Computed values

formula; symmetry; method; remark; net moment [μB/formula unit]
orthorhombic Pd3 Ta2; Pmmm; r²SCAN; -; 0.00
tetragonal As1 Au5 Ti1; P4/mmm; vdW-DF-C09; -; 0.41
LiScFe2O4; P4/mmm; r²SCAN; another spin order may be lower; 6.70
Th3P4-type Pa3As4; -; r²SCAN; -; 2.87